Calculated properties

La6PtAu5 (space group Immm)
functional: r2SCAN meta-GGA
CIELAB lightness: 84
colour parameter a*: -8
CIELAB yellow-blue coordinate b*: 25
chroma in the CIE L*a*b* colour space: 26